Computed values

| formula | space group | theory | result |
|---|---|---|---|
| cubic perovskite AlBiO3 | - | AM05 | unit cell volume 52.71 Å³; number of formula units Z 1; volume per atom 10.54 Å³ |
| LaAlPAs | No. 160 | MACE-MPA-0+D3(BJ) (machine-learned potential) | unit cell volume (hexagonal axes, Z = 6) 673.3 Å³ |
| Au4InPd7 | No. 215 | HSE | unit cell volume (12 atoms) 234.7 Å³ |
| Sc4LaBi3O12 | P1 | r²SCAN | unit cell volume (Z = 1) 273.8 Å³ |
| ScGe5Nb18S36 | No. 150 | r²SCAN | unit cell volume 1185 Å³; number of atoms in the cell 60; volume per atom 19.75 Å³ |
| MgNbGa2 | P4/mmm | LAK | unit cell volume 68.01 Å³; number of atoms in the cell 4 |
| Ta3V | C2/m | r²SCAN | unit cell volume (128 atoms) 2195 Å³ |
| BaAg2 | No. 191 | MS2 | unit cell volume (Z = 1) 88.08 Å³ |
| Ti4W | No. 87 | HSE | unit cell volume (Z = 2) 170.1 Å³ |
| ScHfNi4Si2 | No. 38 | r2SCAN+rVV10 | unit cell volume 213.0 Å³; number of atoms in the cell 16 |
| PbSnS2 | No. 38 | DFT-LDA | unit cell volume 186.6 Å³; number of atoms in the cell 8; volume per atom 23.32 Å³ |
| AgBi3O6 | No. 10 | PBEsol+U | unit cell volume (10 atoms) 150.5 Å³ |